DFT results

At the v2-sregTM level, Sc2MnRu2Sn [P-3m1] (remark: another spin order may be lower) shows a total spin moment of 2.87 μB/formula unit.